First-principles data

Formula; Symmetry; Theory; Result
β-mercury(II) sulfide; -; SCAN+rVV10; unit cell volume (8 atoms) 203.9 Å³
W-Pd-Au compound WPd₅Au₄; #123; r2SCAN; unit cell volume (10 atoms) 159.3 Å³
Dy5Sb3; P63/mcm; r2SCAN+rVV10; "volume of the conventional unit cell 429.4 Å³; number of atoms in the cell 16"
Na₂InScS₄ (sodium indium scandium sulfide); #164; PET-MAD-S 1.6 (machine-learned potential); "unit cell volume 166.9 Å³; number of formula units Z 1"
CuIn₅Te₈ (copper indium telluride); #5; PBEsol; "unit cell volume 931.8 Å³; number of atoms in the cell 28; volume per atom 33.28 Å³"
KNbO3; P4mm; r2SCAN; "unit cell volume 64.90 Å³; number of atoms in the cell 5"
La₃FeO₆ (lanthanum iron oxide); #36; r2SCAN+U; "unit-cell volume 635.6 Å³; number of atoms in the cell 40; volume per atom 15.89 Å³"
Ta5Mo; Cmmm; r2SCAN; "unit-cell volume 211.1 Å³; number of atoms in the cell 12; volume per atom 17.59 Å³"
Li-Os compound LiOs; #187; r2SCAN; "volume of the unit cell (Z = 1) 27.18 Å³; volume per atom 13.59 Å³"
BaB₂Se₆; #64; HSEsol; conventional cell volume (Z = 4) 884.2 Å³
Al₆P₃SbAs₂; #6; GFN1-xTB (tight binding); "unit-cell volume 262.8 Å³; number of atoms in the cell 12"
Zr₂BSe; #166; r2SCAN; conventional cell volume (hexagonal axes, Z = 3) 211.6 Å³
Co-Pt compound Co₃Pt; #221; r2SCAN; "unit-cell volume (4 atoms) 48.84 Å³; volume per atom 12.21 Å³"
IrRh₂Si₂ (iridium rhodium silicide); #12; HSE06; unit cell volume (10 atoms) 137.4 Å³
Mg2Zn2STe3; Pmm2; SevenNet-0 (machine-learned potential); "cell volume 232.1 Å³; number of formula units Z 1; volume per atom 29.02 Å³"
hcp elemental chromium; #194; PET-OMAD-S (machine-learned potential); cell volume (2 atoms) 22.95 Å³
tetragonal tungstia; #129; TPSS; "unit cell volume 113.7 Å³; number of atoms in the cell 8; volume per atom 14.22 Å³"
MoGa₃Al₁₂Sb₁₅P; #160; r2SCAN+rVV10; unit-cell volume (hexagonal axes, 96 atoms) 2733 Å³
BaZrS₃ (barium zirconium trisulfide); #194; PET-MAD-S 1.6 (machine-learned potential); "unit cell volume (Z = 2) 257.6 Å³; volume per atom 25.76 Å³"
BiCuO₂ (bismuth copper oxide); #166; r2SCAN; volume of the unit cell (hexagonal axes, Z = 3) 206.4 Å³
TiW5Si4; P4/mmm; MACE-MPA-0 (machine-learned potential); "conventional cell volume (Z = 1) 145.3 Å³; volume per atom 14.53 Å³"
Ba-Mg-Rh compound Ba₂MgRh; #160; optB88-vdW; "cell volume (hexagonal axes) 456.8 Å³; number of atoms in the cell 12; volume per atom 38.06 Å³"
Ba-Ir-In compound BaIr₄In₁₂; #229; r2SCAN; "unit cell volume 1089 Å³; number of formula units Z 2"
CaPdP₂O₇; #74; r2SCAN; "unit cell volume 552.6 Å³; number of atoms in the cell 44; volume per atom 12.56 Å³"